Calculated properties

[PET-OMat-S (machine-learned potential)] LiInZrSe3 in P21/m: cell volume = 307.6 Å³, number of atoms in the cell = 12
[r²SCAN+D4] o-FeLuO3: cell volume (Z = 4) = 216.4 Å³, volume per atom = 10.82 Å³
[r²SCAN+rVV10] RbCeTe4 in P4/nbm: conventional cell volume = 439.3 Å³, number of formula units Z = 2, volume per atom = 36.61 Å³
[MACE-MPA-0 (machine-learned potential)] MgCdZn2O4 in Pm: cell volume V (8 atoms) = 107.1 Å³
[r²SCAN+rVV10] Ac2Cu in Pnma, No. 62: volume of the conventional unit cell = 404.9 Å³, number of formula units Z = 4
[DFT-LDA] CoMnScZr in P4mm, No. 99: cell volume V (4 atoms) = 58.96 Å³
[DFT-LDA] 2H-tungsten(IV) sulfide in P6_3/mmc, No. 194: volume of the conventional unit cell (6 atoms) = 103.4 Å³
[DFT (PBE)] CaF4Sn in P2_1, No. 4: cell volume V = 215.6 Å³, number of formula units Z = 2, volume per atom = 17.96 Å³
[DFT (PBEsol)] LaCuHg2 in Cmcm: cell volume V = 361.1 Å³, number of atoms in the cell = 16
[r2SCAN meta-GGA] Al3B2Ga2Sb7 in R3m, No. 160: unit cell volume (hexagonal axes) = 1096 Å³, number of formula units Z = 3
[MACE-MPA-0 (machine-learned potential)] anti-CdCl2-type dicesium oxide in R-3m, No. 166: volume of the unit cell (hexagonal axes, 9 atoms) = 344.6 Å³
[SevenNet-l3i5 (machine-learned potential)] fluorite-type silicon(IV) oxide: cell volume = 96.23 Å³, number of formula units Z = 4